First-principles data

Q: What does PET-OMAD-S+D3(BJ) (machine-learned potential) give for orthorhombic TiSi2O6 [C222]?
A: The volume of the conventional unit cell is 279.7 Å³, the number of formula units Z is 2 and the volume per atom is 15.54 Å³.

Q: What does PBE give for cubic K2Na3LiBi2 [Pn-3m]?
A: The unit cell volume is 481.9 Å³ and the number of atoms in the cell is 16.

Task: estimate the r²SCAN result for monoclinic La3Ag3Al2 [P21/m].
Answer: unit cell volume (32 atoms) 805.4 Å³ and volume per atom 25.17 Å³

Task: estimate the PBE result for Pb2BiTaO6 [P4/mmm].
Answer: cell volume V 157.3 Å³ and number of atoms in the cell 10

Task: estimate the PET-OMat-S (machine-learned potential) result for tetragonal HgGe4S5 [I4/mmm].
Answer: unit cell volume (Z = 2) 425.2 Å³ and volume per atom 21.26 Å³

Q: What does r²SCAN give for monoclinic BaTi3Ga5 [Cm]?
A: The unit cell volume is 2904 Å³ and the number of atoms in the cell is 144.

Q: What does SCAN give for rhombohedral ordered RuGe0.75Si0.25 [R3]?
A: The volume of the unit cell (hexagonal axes) is 330.8 Å³ and the number of atoms in the cell is 24.

Task: estimate the PET-OMAD-S (machine-learned potential) result for orthorhombic Y2Zn8InGa [Immm].
Answer: volume of the unit cell 413.6 Å³, number of atoms in the cell 24 and volume per atom 17.24 Å³

Q: What does rev-vdW-DF2 give for GeNCl [Pmn21]?
A: The volume of the unit cell is 114.5 Å³ and the number of atoms in the cell is 6.

Q: What does PBEsol give for monoclinic Cu2CoIrS4 [Pm]?
A: The unit-cell volume is 134.2 Å³ and the number of formula units Z is 1.

Q: What does r2SCAN+rVV10 give for cubic ordered GaSb0.75As0.25 [P-43m]?
A: The cell volume (8 atoms) is 215.2 Å³.

Task: estimate the r2SCAN+rVV10 result for PbSnO3 [R-3].
Answer: volume of the conventional unit cell (hexagonal axes) 491.7 Å³ and number of atoms in the cell 30

Q: What does r2SCAN+rVV10 give for triclinic CeAgBr6 [P-1]?
A: The unit-cell volume is 260.8 Å³ and the number of atoms in the cell is 8.

Q: What does SevenNet-l3i5 (machine-learned potential) give for cubic Mn4N [Pm-3m]?
A: The unit cell volume is 52.46 Å³ and the number of formula units Z is 1.

Task: estimate the PBEsol result for cubic LaAu7O12 [Im-3].
Answer: unit cell volume 498.5 Å³ and number of formula units Z 2

Q: What does r2SCAN+rVV10 give for Hg3Po2Br2 [I213]?
A: The unit cell volume (Z = 4) is 904.1 Å³.

Q: What does PET-OMat-S+D3(BJ) (machine-learned potential) give for sinoite (Si2N2O)?
A: The cell volume is 237.5 Å³ and the number of formula units Z is 4.

Q: What does PET-MAD-S 1.6 (machine-learned potential) give for orthorhombic ordered W0.5Mo0.5O2 [Cmmm]?
A: The unit cell volume is 131.9 Å³, the number of atoms in the cell is 12 and the volume per atom is 10.99 Å³.

Task: estimate the r²SCAN result for rhombohedral Nb3Mo3Co7 [R3m].
Answer: volume of the unit cell (hexagonal axes) 502.9 Å³, number of atoms in the cell 39 and volume per atom 12.89 Å³

Task: estimate the PBE+U result for orthorhombic La2TiMnO7 [Cmc21].
Answer: cell volume V (Z = 4) 556.2 Å³

Task: estimate the r²SCAN result for tetragonal RuCuAl2 [P4/mmm].
Answer: unit cell volume 52.48 Å³ and number of atoms in the cell 4

Task: estimate the SevenNet-l3i5 (machine-learned potential) result for NiAs-type CrTe.
Answer: unit-cell volume 93.25 Å³ and number of formula units Z 2

Q: What does HSE06 give for orthorhombic Ba2IrO3 [Immm]?
A: The conventional cell volume (12 atoms) is 207.4 Å³ and the volume per atom is 17.29 Å³.

Task: estimate the LDA result for MgTl2SiTe4 [I-42m].
Answer: unit-cell volume (16 atoms) 463.6 Å³